DFT results

compound	space group	method	remark	result
Ga₄SnS₇	No. 7	r²SCAN0	-	unit cell volume (Z = 2) 558.5 Å³; volume per atom 23.27 Å³
Au₂P₂Se₃O	No. 8	HSE06+D3(BJ)	-	unit cell volume 330.3 Å³; number of atoms in the cell 16
Mn₃Ni₅	No. 65	r2SCAN	-	unit-cell volume 183.8 Å³; number of formula units Z 2
Zr₄InAlC₂	No. 187	PBE	-	unit cell volume 143.7 Å³; number of atoms in the cell 8
TaCo	No. 166	PBEsol	-	volume of the conventional unit cell (hexagonal axes, 6 atoms) 85.70 Å³
Br	No. 221	r²SCAN+D3	-	unit cell volume (1 atom) 28.58 Å³
BaAc₆Sb₄Te₂Se	No. 139	r²SCAN+rVV10	-	volume of the conventional unit cell 1061 Å³; number of atoms in the cell 28
Ti₂PtAl₃	No. 194	EAM (force field)	doubtful: it relaxed to a cell whose proportions differ from the given one's by over 8%	unit cell volume 199.0 Å³; number of formula units Z 2
Ba2InGaO5	Ima2	PBEsol	-	volume of the unit cell (Z = 4) 558.6 Å³
Cd2Zn6S6TeSe	Pm	Stillinger-Weber (force field)	-	volume of the unit cell 360.5 Å³; number of atoms in the cell 16
Ag₆Cu₃AlIn₂	No. 12	MACE-MPA-0 (machine-learned potential)	-	conventional cell volume (24 atoms) 405.4 Å³
delta-Al₃Ni₂	-	PBEsol	-	unit-cell volume (Z = 1) 67.48 Å³
Mg₂Cr₂O₇	No. 12	PET-OMat-S (machine-learned potential)	-	volume of the conventional unit cell (Z = 2) 267.4 Å³
Al₃B₂As₅	No. 160	SevenNet-l3i5 (machine-learned potential)	-	unit cell volume (hexagonal axes, Z = 3) 586.5 Å³
RhCu2Ga	P4/mmm	MACE-MPA-0 (machine-learned potential)	-	unit cell volume 52.84 Å³; number of atoms in the cell 4
ScTaO₄	No. 115	r2SCAN	-	unit-cell volume 63.07 Å³; number of atoms in the cell 6
In₂AlAs₃	No. 44	PBEsol	-	volume of the conventional unit cell (12 atoms) 315.3 Å³
Hf₅Hg₄Al	No. 123	r²SCAN+SOC	-	unit-cell volume (10 atoms) 199.7 Å³
Pt4Sn3SiS4	P1	PET-MAD-S 1.6 (machine-learned potential)	-	unit cell volume 225.5 Å³; number of formula units Z 1
LaRu2GeAs	I4mm	HISS	-	unit cell volume (Z = 2) 182.7 Å³
AsS	No. 186	LDA	doubtful	cell volume (Z = 2) 90.56 Å³
NaScS₂	No. 166	r²SCAN+rVV10	-	unit cell volume (hexagonal axes) 236.9 Å³; number of atoms in the cell 12
SnBiTe3	P21/m	rev-vdW-DF2	-	unit cell volume 332.0 Å³; number of atoms in the cell 10; volume per atom 33.20 Å³
Na₂MnS₂	No. 72	r2SCAN	-	cell volume V (20 atoms) 423.0 Å³
Bi₂PbO₅	No. 36	MACE-MPA-0 (machine-learned potential)	-	volume of the conventional unit cell 542.8 Å³; number of atoms in the cell 32
Pd11Ge2Te2	Fd-3m	r²SCAN+rVV10	-	cell volume V 1886 Å³; number of atoms in the cell 120; volume per atom 15.72 Å³
AlB2-type NbB₂	-	LDA	-	unit cell volume (3 atoms) 26.82 Å³; volume per atom 8.942 Å³
RbNaBr₂	No. 129	LDA	-	cell volume 262.8 Å³; number of formula units Z 2
Ca₃Mg₆Si₅	No. 176	r2SCAN	-	unit-cell volume 605.6 Å³; number of formula units Z 2
KCuZn₂S₃	No. 131	r2SCAN	-	volume of the conventional unit cell (14 atoms) 292.2 Å³
MgS₂	No. 166	PBEsol	doubtful: it relaxed to a cell whose proportions differ from the given one's by over 8%	conventional cell volume (hexagonal axes) 182.6 Å³; number of formula units Z 3
Ti3TaMn4	Pmmm	PET-OMat-S (machine-learned potential)	-	conventional cell volume (8 atoms) 108.5 Å³